{"compound": "MgP4", "space_group": "P2_1/c, No. 14", "method": "PET-MAD-S 1.6 (machine-learned potential)", "average lattice thermal conductivity at 300 K [W/(m·K)]": 7.878, "isotopically pure lattice thermal conductivity κ_pure at 300 K, averaged over x, y and z [W/(m·K)]": 7.951}